According to r²SCAN+rVV10, CdClF (R-3m, no. 166) has an electron effective mass mn* (density of states) of 0.40 m_0, a conduction-band effective DOS at 300 K of 6.4e+18 cm^-3, a ΔE to next CB of 2.13 eV, a hole effective mass of 3.1 m_0, a m*_DOS,h of 7.2 m_0 and an effective valence band density of states (300 K) of 4.8e+20 cm^-3.